r²SCAN predicts that O3-sodium ferrite has a total spin moment per formula unit of 0.00 μB.

PBEsol+SOC predicts that MnGeN2 in P63/mmc (remark: another spin order may be lower) has a total spin moment per formula unit of 2.31 μB.

r2SCAN+rVV10 predicts that Cd2SnSe4 in Imma has a total spin moment per formula unit of 0.00 μB.

r²SCAN gives Sr3Cu4Ge4 in Immm a total spin moment per formula unit of 0.00 μB.

r2SCAN+rVV10 predicts that SbTe₂ in P3̄m1 has a total spin moment per formula unit of 0.00 μB.

r2SCAN+rVV10 gives cadmium telluride (CdTe) in Pa3̄ a total spin moment per formula unit of 0.00 μB.

r²SCAN predicts that Pb₂CaBr₆ in Immm has a total spin moment per formula unit of 0.00 μB.

r²SCAN predicts that Cu3Au-type InNi₃ has a total spin moment per formula unit of 0.93 μB.

r2SCAN+rVV10 gives Rb2ZrSe3 in C2/c a total spin moment per formula unit of 0.00 μB.

r2SCAN+U gives CrScNaF₆ in Pc (remark: the magnetic order is undecided) a total spin moment per formula unit of 4.00 μB.

r²SCAN gives Pb2NiNb2O8 in P21/m (remark: another spin order may be lower) a total spin moment per formula unit of 2.00 μB.

r²SCAN gives KCoMnO4 in Pmmn (remark: another spin order may be lower) a total spin moment per formula unit of 3.00 μB.